Simulation summary

At the DFT (r2SCAN) level, LiScGe [P-62m] shows an E_hull of 0.0 meV/atom, a cohesive energy of 3.90 eV atom⁻¹, an electronic DOS g(EF) of 0.08 per eV per atom, an unenhanced Sommerfeld coefficient γ of 0.57 mJ/(mol K²) and a mass density of 3.95 g cm⁻³.
At the DFT (r2SCAN) level, CaAuIn6 [P4/mmm] shows an E_hull of 52 meV/atom, a cohesive energy of 2.78 eV atom⁻¹, an electronic DOS g(EF) of 0.29 per eV per atom, an unenhanced Sommerfeld coefficient γ of 5.44 mJ/(mol K²), a mass density of 7.31 g cm⁻³ and a formation energy with SOC of -0.297 eV atom⁻¹.
At the r2SCAN+rVV10 level, Ba3Mg2Cu2Sb4 [P-3m1] shows a heat capacity Cv at 50 K of 128 J/(mol K), a heat capacity Cv at 100 K of 211 J/(mol K), a heat capacity Cv at 200 K of 254 J/(mol K), a heat capacity Cv at 298 K of 265 J/(mol K), a heat capacity Cv at 600 K of 272 J/(mol K) and a heat capacity Cv at 1000 K of 274 J/(mol K).
According to r2SCAN+rVV10, Cs2Sr2BiSb [P4mm] has a phonon entropy at 50 K of 88.8 J/(mol K), a phonon entropy at 100 K of 172.8 J/(mol K), a phonon entropy at 200 K of 270.6 J/(mol K), a phonon entropy at 298 K of 328.8 J/(mol K), a phonon entropy at 600 K of 433.2 J/(mol K) and a phonon entropy at 1000 K of 509.4 J/(mol K).
At the DFT (r2SCAN) level, Mo2CrGa [Ama2] shows an E_hull of 99 meV/atom, a cohesive energy of 4.45 eV atom⁻¹, an electronic DOS g(EF) of 0.57 per eV per atom, an unenhanced Sommerfeld coefficient γ of 5.32 mJ/(mol K²) and a mass density of 9.09 g cm⁻³.
According to PBEsol+DMFT, LaFe2Si2 [I4/mmm] has a linear specific heat coefficient γ of 9.900 mJ/(mol K²).
At the DFT (r2SCAN) level, Mn3Pd5 [Cmmm] shows a heat capacity Cv at 50 K of 60.0 J/(mol K), a heat capacity Cv at 100 K of 136.0 J/(mol K), a heat capacity Cv at 200 K of 180.0 J/(mol K), a heat capacity Cv at 298 K of 190.4 J/(mol K), a heat capacity Cv at 600 K of 196.8 J/(mol K) and a heat capacity Cv at 1000 K of 198.4 J/(mol K).
At the r2SCAN+rVV10 level, Nb3ICl7 [P3m1] shows a heat capacity Cv at 50 K of 58 J/(mol K), a heat capacity Cv at 100 K of 147 J/(mol K), a heat capacity Cv at 200 K of 227 J/(mol K), a heat capacity Cv at 298 K of 251 J/(mol K), a heat capacity Cv at 600 K of 268 J/(mol K) and a heat capacity Cv at 1000 K of 272 J/(mol K).
According to r2SCAN+U+rVV10, Tl3AgMn2Cl9 [P-3m1] has an E_hull of 17 meV/atom, an electronic DOS g(EF) of 0.13 per eV per atom, an unenhanced Sommerfeld coefficient γ of 4.7 mJ/(mol K²), a mass density of 5.11 g cm⁻³ and a formation energy with SOC of -1.212 eV atom⁻¹.
At the r2SCAN+U level, CdCrF6 [R-3] shows a heat capacity Cv at 50 K of 40.0 J/(mol K), a heat capacity Cv at 100 K of 84.0 J/(mol K), a heat capacity Cv at 200 K of 140.0 J/(mol K), a heat capacity Cv at 298 K of 165.6 J/(mol K), a heat capacity Cv at 600 K of 189.6 J/(mol K) and a heat capacity Cv at 1000 K of 196.0 J/(mol K).
According to r2SCAN+rVV10, Cd2TeSe [P3m1] has a phonon entropy at 50 K of 40.4 J/(mol K), a phonon entropy at 100 K of 85.2 J/(mol K), a phonon entropy at 200 K of 146.0 J/(mol K), a phonon entropy at 298 K of 184.0 J/(mol K), a phonon entropy at 600 K of 252.4 J/(mol K) and a phonon entropy at 1000 K of 303.2 J/(mol K).
According to r2SCAN+rVV10, amorphous Ga65Zn35 oxide (remark: a learned potential made the glass) has a vibrational entropy at 300 K of 2.49 k_B per atom and a zero-point energy (ZPE) of 67.1 meV/atom.
According to DFT (r2SCAN), NbV2Pt [Ama2] has an E_hull of 25 meV/atom, a cohesive energy of 5.82 eV atom⁻¹, an electronic DOS g(EF) of 0.97 per eV per atom, an unenhanced Sommerfeld coefficient γ of 9.20 mJ/(mol K²), a mass density of 10.71 g cm⁻³ and a formation energy with SOC of -0.464 eV atom⁻¹.
According to DFT (r2SCAN), TiMoAs2 [Pmc21] has an E_hull of 25 meV/atom, a cohesive energy of 4.67 eV atom⁻¹, an electronic DOS g(EF) of 0.36 per eV per atom, an unenhanced Sommerfeld coefficient γ of 3.40 mJ/(mol K²) and a mass density of 7.30 g cm⁻³.
According to PBEsol+DMFT, Ni5SnSb [P4/mmm] has a linear specific heat coefficient γ of 10.430 mJ/(mol K²).
As measured, ThSi2 (P6/mmm) has a density of 7.78 g/cm³ (β, hexagonal, theoretical (X-ray) density) and a formation enthalpy of -174.1 kJ/mol, or -0.6015 eV/atom (hexagonal, 298 K). According to DFT (r2SCAN), AlB2-type thorium disilicide (ThSi2) has an E_hull of 0.0 meV/atom, a cohesive energy of 5.72 eV atom⁻¹, an electronic DOS g(EF) of 0.43 per eV per atom, an unenhanced Sommerfeld coefficient γ of 3.03 mJ/(mol K²), a mass density of 7.81 g cm⁻³ and a formation energy with SOC of -0.626 eV atom⁻¹.
At the DFT (r2SCAN) level, ZrCuIn [F-43m] shows an E_hull of 6 meV/atom, a cohesive energy of 4.33 eV atom⁻¹, an electronic DOS g(EF) of 0.04 per eV per atom, an unenhanced Sommerfeld coefficient γ of 0.27 mJ/(mol K²) and a mass density of 7.51 g cm⁻³.
According to DFT (r2SCAN), NdCrGe3 [P63/mmc] has a phonon entropy at 50 K of 19.5 J/(mol K), a phonon entropy at 100 K of 62.5 J/(mol K), a phonon entropy at 200 K of 131.0 J/(mol K), a phonon entropy at 298 K of 177.0 J/(mol K), a phonon entropy at 600 K of 262.0 J/(mol K) and a phonon entropy at 1000 K of 325.0 J/(mol K).
According to PBEsol+DMFT, SrNbO3 [R-3m] has a linear specific heat coefficient γ of 4.110 mJ/(mol K²).
According to DFT (r2SCAN), Zr4Zn2C [Fd-3m] has an E_hull of 50 meV/atom, a cohesive energy of 5.23 eV atom⁻¹, an electronic DOS g(EF) of 0.52 per eV per atom, an unenhanced Sommerfeld coefficient γ of 8.61 mJ/(mol K²) and a mass density of 6.82 g cm⁻³.
According to PBEsol+DMFT, Sr2IrRuFe2Si4 [C222] has a linear specific heat coefficient γ of 26.53 mJ/(mol K²).
According to DFT (r2SCAN), CaGaGe [C2/m] has an E_hull of 75 meV/atom, a cohesive energy of 3.48 eV atom⁻¹, an electronic DOS g(EF) of 0.23 per eV per atom, an unenhanced Sommerfeld coefficient γ of 1.59 mJ/(mol K²) and a mass density of 4.68 g cm⁻³.
According to PET-OMAD-S (machine-learned potential), Hf3ZrCN3 [Pm-3m] has a lowest optical-branch frequency at the BZ center (negative for an imaginary mode) of 149.6 cm^-1, an αV/3 (300 K) of 6.553 10⁻⁶/K, a Grüneisen coefficient at a temperature of 300 K of 1.784, a Cp at 300 K of 156.56 J/(mol K) and a S_298.15 of 164.96 J/(mol K).
At the DFT (r2SCAN) level, Y3Ir2 [P-3m1] shows an E_hull of 14 meV/atom, a cohesive energy of 6.15 eV atom⁻¹, an electronic DOS g(EF) of 0.54 per eV per atom, an unenhanced Sommerfeld coefficient γ of 6.40 mJ/(mol K²), a mass density of 9.19 g cm⁻³ and a formation energy with SOC of -0.809 eV atom⁻¹.
At the PBEsol+DMFT level, TiNi2Pt2 [P2/c] ((2+2) SL) shows a linear specific heat coefficient γ of 31.330 mJ/(mol K²).
At the DFT (r2SCAN) level, Hf5CrRu4 [Pmma] shows an E_hull of 28 meV/atom, a cohesive energy of 6.71 eV atom⁻¹, an electronic DOS g(EF) of 0.27 per eV per atom, an unenhanced Sommerfeld coefficient γ of 6.4 mJ/(mol K²), a mass density of 13.23 g cm⁻³ and a formation energy with SOC of -0.673 eV atom⁻¹.
At the DFT (r2SCAN) level, YSc5Ga6 [Immm] shows an E_hull of 77 meV/atom, a cohesive energy of 4.06 eV atom⁻¹, an electronic DOS g(EF) of 0.43 per eV per atom, an unenhanced Sommerfeld coefficient γ of 12.1 mJ/(mol K²) and a mass density of 5.25 g cm⁻³.
According to DFT (r2SCAN), CaHfCu10 [Pmmm] has an E_hull of 57 meV/atom, a cohesive energy of 4.02 eV atom⁻¹, an electronic DOS g(EF) of 0.53 per eV per atom, an unenhanced Sommerfeld coefficient γ of 14.9 mJ/(mol K²), a mass density of 8.39 g cm⁻³ and a formation energy with SOC of -0.067 eV atom⁻¹.
At the DFT (r2SCAN) level, CuNi4S8 [F-43m] shows an E_hull of 52 meV/atom, a cohesive energy of 3.93 eV atom⁻¹, an electronic DOS g(EF) of 0.41 per eV per atom, an unenhanced Sommerfeld coefficient γ of 12.5 mJ/(mol K²) and a mass density of 4.34 g cm⁻³.
According to DFT (r2SCAN), Ca2InSbN [P4/mmm] has an E_hull of 99 meV/atom, a cohesive energy of 3.62 eV atom⁻¹, an electronic DOS g(EF) of 0.15 per eV per atom, an unenhanced Sommerfeld coefficient γ of 1.80 mJ/(mol K²), a mass density of 4.95 g cm⁻³ and a formation energy with SOC of -0.841 eV atom⁻¹.
At the DFT (r2SCAN) level, Y3RuAg2 [P4/mmm] shows an E_hull of 10 meV/atom, a cohesive energy of 4.43 eV atom⁻¹, an electronic DOS g(EF) of 0.62 per eV per atom, an unenhanced Sommerfeld coefficient γ of 8.82 mJ/(mol K²) and a mass density of 7.24 g cm⁻³.
According to DFT (r2SCAN), Sr4Cu2WMoO12 [P4/m] has a phonon entropy at 50 K of 36 J/(mol K), a phonon entropy at 100 K of 132 J/(mol K), a phonon entropy at 200 K of 320 J/(mol K), a phonon entropy at 298 K of 468 J/(mol K), a phonon entropy at 600 K of 776 J/(mol K) and a phonon entropy at 1000 K of 1020 J/(mol K).